Crystal	Symmetry	Functional	Result
monoclinic Lu5Th3V5WRe2B32	Pm	r2SCAN meta-GGA	volume of the conventional unit cell (Z = 1) 496.3 Å³
hexagonal Ta-Ni-Al compound TaNi6Al	P63/mmc	DFT (PBE)	unit cell volume 188.0 Å³; number of atoms in the cell 16; volume per atom 11.75 Å³
rhombohedral magnesium zinc telluride MgZn6Te7	R3m	PET-OMat-S (machine-learned potential)	unit-cell volume (hexagonal axes) 1270 Å³; number of atoms in the cell 42; volume per atom 30.24 Å³
Ir2GeSb	Pmc21	r2SCAN meta-GGA	volume of the conventional unit cell 139.4 Å³; number of atoms in the cell 8